First-principles data

Sc5AsSe4 in Immm was studied in r2SCAN meta-GGA, where its unit cell volume equals 408.0 Å³ and its number of formula units Z equals 2.
Within MACE-MPA-0 (machine-learned potential), Bi2CsKO6 in Fm-3m is found to have a unit cell volume of 672.6 Å³ and a number of formula units Z of 4.
Within r2SCAN+rVV10, LaYBiTe in R3m is found to have a unit cell volume (hexagonal axes) of 389.8 Å³ and a number of formula units Z of 3.
Within SevenNet-l3i5 (machine-learned potential), S2SnTe2W in Imm2 (remark: doubtful: it relaxed to a cell whose proportions differ from the given one's by over 8%) is found to have a unit cell volume of 703.4 Å³ and a number of formula units Z of 4.
Within r2SCAN meta-GGA, RbTaO2(OH)2 in P31m is found to have a unit cell volume of 293.3 Å³ and a number of formula units Z of 3.
Within r2SCAN+U, Mn7Na32NbO32 in P1 is found to have a unit cell volume (Z = 1) of 972.0 Å³ and a volume per atom of 13.50 Å³.
Ba3Li2O8 in C2/c was studied in HSE06 hybrid DFT, where its unit cell volume (Z = 4) equals 748.3 Å³.
Within r2SCAN meta-GGA, CdHg3MgS5 in R3m is found to have a unit cell volume (hexagonal axes, 30 atoms) of 756.3 Å³.